DFT results

r2SCAN+U, by a search for non-collinear orders predicts that Cu₃Re₂O₁₀ (No. 166) has a total magnetization from a noncollinear calculation of 1.00 μB per formula unit. r2SCAN+U+rVV10, by a search for non-collinear orders predicts that MnFe2O4 (P3m1) has a total magnetization from a noncollinear calculation of 0.00 μB per formula unit. r2SCAN+U, by a search for non-collinear orders predicts that Na4Mn3SiO7 (P3) has a total magnetization from a noncollinear calculation of 0.00 μB per formula unit.